Calculated properties

* YBr3 (R-3), holes: HSE06 with spin–orbit coupling Seebeck coefficient at 300 K (doping 1e+18 per cm³) 539 μV/K, Seebeck coefficient at 300 K (doping 1e+19 per cm³) 342 μV/K, Seebeck coefficient at 300 K (doping 1e+20 per cm³) 163 μV/K, Seebeck coefficient at 300 K (doping 1e+21 per cm³) 61 μV/K
* TaLiO3 (P2_13), holes: r2SCAN with spin–orbit coupling Seebeck coefficient at 300 K (doping 1e+18 per cm³) 800 μV/K, Seebeck coefficient at 300 K (doping 1e+19 per cm³) 602 μV/K, Seebeck coefficient at 300 K (doping 1e+20 per cm³) 404 μV/K, Seebeck coefficient at 300 K (doping 1e+21 per cm³) 212 μV/K
* ordered ZnSn0.5Si0.5As2 (I-4), electrons: HSE06 with spin–orbit coupling Seebeck coefficient at 300 K (doping 1e+18 per cm³) -204 μV/K, Seebeck coefficient at 300 K (doping 1e+19 per cm³) -114 μV/K, Seebeck coefficient at 300 K (doping 1e+20 per cm³) -67 μV/K
* BaSi6N8 (Imm2), holes: HSE06 with spin–orbit coupling Seebeck coefficient at 300 K (doping 1e+18 per cm³) 664 μV/K, Seebeck coefficient at 300 K (doping 1e+19 per cm³) 466 μV/K, Seebeck coefficient at 300 K (doping 1e+20 per cm³) 272 μV/K, Seebeck coefficient at 300 K (doping 1e+21 per cm³) 114 μV/K
* Al11O15N (P1), electrons: r2SCAN with spin–orbit coupling Seebeck coefficient at 300 K (doping 1e+18 per cm³) -374 μV/K, Seebeck coefficient at 300 K (doping 1e+19 per cm³) -186 μV/K, Seebeck coefficient at 300 K (doping 1e+20 per cm³) -55 μV/K
* Mg2BN2Br (C2/c), holes: r2SCAN with spin–orbit coupling Seebeck coefficient at 300 K (doping 1e+18 per cm³) 662 μV/K, Seebeck coefficient at 300 K (doping 1e+19 per cm³) 464 μV/K, Seebeck coefficient at 300 K (doping 1e+20 per cm³) 270 μV/K, Seebeck coefficient at 300 K (doping 1e+21 per cm³) 103 μV/K
* Al2CS (P-4m2), electrons: HSE06 with spin–orbit coupling Seebeck coefficient at 300 K (doping 1e+18 per cm³) -325 μV/K, Seebeck coefficient at 300 K (doping 1e+19 per cm³) -145 μV/K, Seebeck coefficient at 300 K (doping 1e+20 per cm³) -39 μV/K
* ZnK4As2 (R-3m), holes: r2SCAN with spin–orbit coupling (remark: The undoped crystal's own electrons and holes change the coefficient by 10 μV/K or more up to 10¹⁸ per cm³ at 900 K, and the second set's often at heavier doping and lower temperature too. Those values hang on the gap, and on giving electrons and holes the same relaxation time. r2SCAN usually makes a gap too narrow. HSE06 gives these bands a gap of 1.41 eV) Seebeck coefficient at 300 K (doping 1e+18 per cm³) 768 μV/K, Seebeck coefficient at 300 K (doping 1e+19 per cm³) 569 μV/K, Seebeck coefficient at 300 K (doping 1e+20 per cm³) 371 μV/K, Seebeck coefficient at 300 K (doping 1e+21 per cm³) 172 μV/K
* SrAgTeF (P4/nmm), holes: HSE06 with spin–orbit coupling Seebeck coefficient at 300 K (doping 1e+18 per cm³) 483 μV/K, Seebeck coefficient at 300 K (doping 1e+19 per cm³) 286 μV/K, Seebeck coefficient at 300 K (doping 1e+20 per cm³) 102 μV/K, Seebeck coefficient at 300 K (doping 1e+21 per cm³) 44 μV/K
* Ti3SnO8 (Immm), holes: r2SCAN with spin–orbit coupling Seebeck coefficient at 300 K (doping 1e+18 per cm³) 581 μV/K, Seebeck coefficient at 300 K (doping 1e+19 per cm³) 383 μV/K, Seebeck coefficient at 300 K (doping 1e+20 per cm³) 194 μV/K, Seebeck coefficient at 300 K (doping 1e+21 per cm³) 56 μV/K
* GaLaTeO6 (P-31c), holes: HSE06 with spin–orbit coupling Seebeck coefficient at 300 K (doping 1e+18 per cm³) 754 μV/K, Seebeck coefficient at 300 K (doping 1e+19 per cm³) 556 μV/K, Seebeck coefficient at 300 K (doping 1e+20 per cm³) 358 μV/K, Seebeck coefficient at 300 K (doping 1e+21 per cm³) 167 μV/K
* Zr3La4O12 (P-1), holes: r2SCAN with spin–orbit coupling (remark: The holes are so heavy that they may hop rather than move in bands, which the calculation assumes) Seebeck coefficient at 300 K (doping 1e+18 per cm³) 746 μV/K, Seebeck coefficient at 300 K (doping 1e+19 per cm³) 548 μV/K, Seebeck coefficient at 300 K (doping 1e+20 per cm³) 351 μV/K, Seebeck coefficient at 300 K (doping 1e+21 per cm³) 161 μV/K
* high-temperature BaSiO3, holes: r2SCAN with spin–orbit coupling (remark: The holes are so heavy that they may hop rather than move in bands, which the calculation assumes) Seebeck coefficient at 300 K (doping 1e+18 per cm³) 761 μV/K, Seebeck coefficient at 300 K (doping 1e+19 per cm³) 563 μV/K, Seebeck coefficient at 300 K (doping 1e+20 per cm³) 366 μV/K, Seebeck coefficient at 300 K (doping 1e+21 per cm³) 178 μV/K
* Ba5P2O2 (Ima2), electrons: r2SCAN with spin–orbit coupling Seebeck coefficient at 300 K (doping 1e+18 per cm³) -382 μV/K, Seebeck coefficient at 300 K (doping 1e+19 per cm³) -196 μV/K, Seebeck coefficient at 300 K (doping 1e+20 per cm³) -71 μV/K, Seebeck coefficient at 300 K (doping 1e+21 per cm³) -38 μV/K
* YLaO3 (Imma), holes: r2SCAN with spin–orbit coupling Seebeck coefficient at 300 K (doping 1e+18 per cm³) 562 μV/K, Seebeck coefficient at 300 K (doping 1e+19 per cm³) 366 μV/K, Seebeck coefficient at 300 K (doping 1e+20 per cm³) 193 μV/K, Seebeck coefficient at 300 K (doping 1e+21 per cm³) 108 μV/K